{"compound": "Y₂H₂O₂SeS", "space_group": "Pm", "method": "r²SCAN+D3(BJ)-ATM", "relative permittivity εr (electronic contribution, averaged over directions)": 4.111, "mean long-wavelength refractive index": 2.028}
{"compound": "ordered Mg₀.₄Zn₀.₄Cd₀.₂S₀.₄Te₀.₆", "space_group": "Cm", "method": "DFT (PBEsol)", "remark": "doubtful", "relative permittivity εr (electronic contribution, averaged over directions)": 6.804, "mean long-wavelength refractive index": 2.608}
{"compound": "Ac2NOCl", "space_group": "P3m1", "method": "DFT (r2SCAN)", "relative permittivity εr (electronic contribution, averaged over directions)": 4.505, "mean long-wavelength refractive index": 2.123, "birefringence (ne − no)": -0.063}
{"compound": "Mg₂PbGeN₄", "space_group": "Pmn2₁", "method": "DFT (r2SCAN)", "remark": "doubtful", "relative permittivity εr (electronic contribution, averaged over directions)": 6.377, "mean long-wavelength refractive index": 2.525}
{"compound": "ordered Ga₁.₅In₀.₅S₃", "space_group": "R3", "method": "DFT (PBEsol)", "remark": "doubtful", "relative permittivity εr (electronic contribution, averaged over directions)": 10.74, "mean long-wavelength refractive index": 3.277}
{"compound": "CsH2P", "space_group": "Amm2", "method": "DFT (r2SCAN)", "relative permittivity εr (electronic contribution, averaged over directions)": 3.518, "mean long-wavelength refractive index": 1.876}
{"compound": "TlMgGaI₂Br₄", "space_group": "C2", "method": "AM05", "relative permittivity εr (electronic contribution, averaged over directions)": 4.379, "mean long-wavelength refractive index": 2.092}
{"compound": "LaYO₂F₂", "space_group": "P4mm", "method": "DFT (PBEsol)", "relative permittivity εr (electronic contribution, averaged over directions)": 3.572, "mean long-wavelength refractive index": 1.890, "birefringence (ne − no)": -0.122}
{"compound": "ordered In₀.₅Ga₀.₂₅Al₀.₂₅P", "space_group": "R3m", "method": "DFT (PBEsol)", "remark": "doubtful", "relative permittivity εr (electronic contribution, averaged over directions)": 10.34, "mean long-wavelength refractive index": 3.215}
{"compound": "Tl₃TeCl", "space_group": "C2/m", "method": "DFT (r2SCAN)", "remark": "doubtful", "relative permittivity εr (electronic contribution, averaged over directions)": 9.601, "mean long-wavelength refractive index": 3.099}
{"compound": "RbO", "space_group": "Cmce", "method": "DFT (LDA)", "relative permittivity εr (electronic contribution, averaged over directions)": 2.849, "mean long-wavelength refractive index": 1.688}
{"compound": "Cs2KLa3Te3Se3", "space_group": "P1", "method": "DFT (PBEsol)", "relative permittivity εr (electronic contribution, averaged over directions)": 5.916, "mean long-wavelength refractive index": 2.432}
{"compound": "AgRhS₂", "space_group": "P3̄m1", "system": "cell parameters taken from NaRhS₂", "method": "DFT (r2SCAN)", "remark": "doubtful", "relative permittivity εr (electronic contribution, averaged over directions)": 18.81, "mean long-wavelength refractive index": 4.337}
{"compound": "Mg3ZnGe2O8", "space_group": "R-3m", "method": "BLYP", "relative permittivity εr (electronic contribution, averaged over directions)": 3.477, "mean long-wavelength refractive index": 1.865, "birefringence (ne − no)": -0.039}
{"compound": "RbAgSe", "space_group": "P6₃/mmc", "method": "HLE16", "relative permittivity εr (electronic contribution, averaged over directions)": 4.275, "mean long-wavelength refractive index": 2.067}
{"compound": "Ba₄PoTe₃", "space_group": "Pm3̄m", "method": "DFT (PBEsol)", "relative permittivity εr (electronic contribution, averaged over directions)": 6.460, "mean long-wavelength refractive index": 2.542, "birefringence (ne − no)": 0.000}
{"compound": "MgCN₂", "space_group": "P6₃/mmc", "system": "under +4.5% shear between [11̄00] and [0001]", "method": "DFT (LDA)", "relative permittivity εr (electronic contribution, averaged over directions)": 3.374, "mean long-wavelength refractive index": 1.837}
{"compound": "Cs3NaSe", "space_group": "Pm-3m", "method": "DFT (PBEsol)", "remark": "doubtful", "relative permittivity εr (electronic contribution, averaged over directions)": 8.157, "mean long-wavelength refractive index": 2.856}
{"compound": "BaHfV₂O₈", "space_group": "P3̄m1", "method": "DFT (PBEsol)", "relative permittivity εr (electronic contribution, averaged over directions)": 3.928, "mean long-wavelength refractive index": 1.982, "birefringence (ne − no)": -0.089, "lowest q = 0 optical phonon frequency ν_opt (minus sign if imaginary) [1/cm]": -25.68}
{"compound": "ordered Sc₀.₄In₀.₂Al₀.₄N", "space_group": "C2/m", "method": "r²SCAN+D3(BJ)-ATM", "relative permittivity εr (electronic contribution, averaged over directions)": 7.040, "mean long-wavelength refractive index": 2.653}
{"compound": "RbScTe2", "space_group": "R3m", "method": "DFT (r2SCAN)", "relative permittivity εr (electronic contribution, averaged over directions)": 6.858, "mean long-wavelength refractive index": 2.619}
{"compound": "ordered Al₁.₅Ga₀.₅CO", "space_group": "Fmm2", "system": "uniaxially strained by -1.6% along [010]", "method": "DFT (PBEsol)", "remark": "doubtful", "relative permittivity εr (electronic contribution, averaged over directions)": 5.778, "mean long-wavelength refractive index": 2.404}
{"compound": "SrMg₂H₆", "space_group": "P3̄1m", "method": "DFT (LDA)", "relative permittivity εr (electronic contribution, averaged over directions)": 3.954, "mean long-wavelength refractive index": 1.988, "birefringence (ne − no)": -0.056}
{"compound": "In5ScN6", "space_group": "P31m", "method": "DFT (PBEsol)", "remark": "doubtful", "relative permittivity εr (electronic contribution, averaged over directions)": 7.935, "orientation-averaged phonon thermal conductivity at 300 K [W/mK]": 48.76, "κL (⊥ c, 300 K) [W/mK]": 45.23, "lattice thermal conductivity in the c direction at 300 K [W/mK]": 55.79, "lattice thermal conductivity (κxx + κyy + κzz)/3 at 300 K with one isotope per element [W/mK]": 49.02, "mean long-wavelength refractive index": 2.817}
{"compound": "ordered AlSi₀.₂₅Ge₀.₇₅P", "space_group": "Cm", "system": "ε_biax = -2% in the (001) plane", "method": "DFT (r2SCAN)", "remark": "doubtful", "relative permittivity εr (electronic contribution, averaged over directions)": 9.543, "mean long-wavelength refractive index": 3.089}
{"compound": "Li₂PdO₃", "space_group": "C2/m", "method": "SOGGA11", "relative permittivity εr (electronic contribution, averaged over directions)": 6.334, "mean long-wavelength refractive index": 2.517}
{"compound": "Mg2HgZnSe4", "space_group": "P3m1", "method": "DFT (PBEsol)", "remark": "doubtful: two programs disagree under PBEsol", "relative permittivity εr (electronic contribution, averaged over directions)": 7.129, "mean long-wavelength refractive index": 2.670}
{"compound": "CdTa₂O₆", "space_group": "Imm2", "system": "cell parameters taken from ZnTa₂O₆", "method": "r²SCAN+D3(BJ)", "relative permittivity εr (electronic contribution, averaged over directions)": 5.117, "mean long-wavelength refractive index": 2.262}
{"compound": "BVO4", "space_group": "I41/amd", "method": "DFT (PBEsol)", "remark": "doubtful", "relative permittivity εr (electronic contribution, averaged over directions)": 10.38, "orientation-averaged phonon thermal conductivity at 300 K [W/mK]": 36.99, "κL (⊥ c, 300 K) [W/mK]": 32.80, "lattice thermal conductivity in the c direction at 300 K [W/mK]": 45.35, "lattice thermal conductivity (κxx + κyy + κzz)/3 at 300 K with one isotope per element [W/mK]": 37.22, "mean long-wavelength refractive index": 3.223}
{"compound": "MgLu2GeO6", "space_group": "R3", "method": "r²SCAN+D3(BJ)-ATM", "relative permittivity εr (electronic contribution, averaged over directions)": 3.851, "mean long-wavelength refractive index": 1.962, "birefringence (ne − no)": -0.042}
{"compound": "ordered Ba₀.₅Sr₀.₅Al₂O₄", "space_group": "P3̄1m", "method": "r²SCAN+D4", "relative permittivity εr (electronic contribution, averaged over directions)": 2.931, "mean long-wavelength refractive index": 1.712, "birefringence (ne − no)": -0.025}
{"compound": "AlGa₂P₂Sb", "space_group": "Cm", "system": "ε_biax = +2% in the (100) plane", "method": "DFT (r2SCAN)", "remark": "doubtful", "relative permittivity εr (electronic contribution, averaged over directions)": 10.47, "mean long-wavelength refractive index": 3.235}